We ran r²SCAN on Hf4Nb2In3C3 (C2/c) and found that its d_NN(Nb–C) is 2.19 Å, its d_NN(Hf–C) is 2.25 Å and its d_NN(Hf–In) is 3.08 Å. When C9H7FN2O (P212121) is calculated with r²SCAN+rVV10, the d_NN(H–O) is 1.00 Å, the d_NN(H–N) is 1.02 Å, the d_NN(C–H) is 1.08 Å, the d_NN(C–N) is 1.34 Å, the NN N–N separation is 1.34 Å and the d_NN(C–O) is 1.35 Å. When BaCu2SnSe4 (Ama2) is calculated with r²SCAN+rVV10, the d_NN(Cu–Se) is 2.42 Å, the d_NN(Sn–Se) is 2.55 Å and the d_NN(Ba–Se) is 3.32 Å. When Mg2AgN (Cmcm) is calculated with r²SCAN, the d_NN(Mg–N) is 2.09 Å and the NN Ag–Ag separation is 2.70 Å. We ran r²SCAN on Y2Mo4Si3C3 (C2/c) and found that its d_NN(Mo–C) is 2.08 Å, its d_NN(Y–C) is 2.43 Å and its d_NN(Mo–Si) is 2.70 Å. When Na3Tl3CaCl8 (R-3m) is calculated with r²SCAN+rVV10, the d_NN(Ca–Cl) is 2.73 Å, the d_NN(Na–Cl) is 2.80 Å and the d_NN(Tl–Cl) is 3.17 Å. We ran r²SCAN on PtAgSb (F-43m) and found that its d_NN(Pt–Ag) is 2.73 Å and its d_NN(Pt–Sb) is 2.73 Å. When SrCa7Mn5Ti3O22 (P1) is calculated with r²SCAN+U, the d_NN(Ti–O) is 1.80 Å, the d_NN(Mn–O) is 1.88 Å, the d_NN(Ca–O) is 2.23 Å and the d_NN(Sr–O) is 2.43 Å. We ran r²SCAN on Y2NbIr4Ga3 (P-4m2) and found that its d_NN(Ir–Ga) is 2.48 Å, its d_NN(Nb–Ir) is 2.56 Å and its d_NN(Y–Ga) is 3.12 Å. When Cs3U2NpS9 (P-3m1) is calculated with r²SCAN+rVV10, the d_NN(U–S) is 2.55 Å, the d_NN(Np–S) is 2.67 Å and the d_NN(Cs–S) is 3.68 Å. We ran r²SCAN+rVV10 on Y2P (R-3m) and found that its d_NN(Y–P) is 2.75 Å. We ran r²SCAN+rVV10 on TiNb3Te6 (P6322) and found that its d_NN(Ti–Te) is 2.77 Å and its d_NN(Nb–Te) is 2.79 Å. When Ag4SeS (P4mm) is calculated with r²SCAN, the d_NN(Ag–S) is 2.45 Å and the d_NN(Ag–Se) is 2.55 Å. We ran r²SCAN on Fe2Ni5Pt2 (C2/m) and found that its d_NN(Fe–Ni) is 2.46 Å and its d_NN(Ni–Pt) is 2.51 Å. We ran r²SCAN on BaCu2Se2 (Pnma) and found that its d_NN(Cu–Se) is 2.45 Å and its d_NN(Ba–Se) is 3.20 Å. We ran r²SCAN on La2NiPt3Ga4 (P-4m2) and found that its d_NN(Ni–Ga) is 2.48 Å, its d_NN(Pt–Ga) is 2.48 Å and its d_NN(La–Pt) is 3.30 Å.